Simulation summary

Q: What does r2SCAN give for Cd1 Na1 O6 Sb3 in P3?
A: The formation energy is -1.27 eV/atom.

Q: What does r2SCAN give for Cs4 Na2 Pb7 Tl2 in C2?
A: The formation energy is -0.29 eV/atom.

Task: estimate the r2SCAN result for LaRePO in P4/nmm.
Answer: formation energy -1.97 eV/atom

Q: What does r2SCAN give for Heusler LuPd2In in Fm-3m?
A: The formation energy is -0.89 eV/atom.